At the derived from r2SCAN and from diffusion Monte Carlo on cohesion (with LDA's fixed nodes) level, cubic Mg6 O8 Si1 [No. 225] shows an E$_{coh}$/V (DMC) of 0.565 eV/Å³.

According to derived from r2SCAN and from diffusion Monte Carlo on cohesion (with LDA's fixed nodes), tetragonal barium peroxide [No. 139] has an E$_{coh}$/V (DMC) of 0.272 eV/Å³.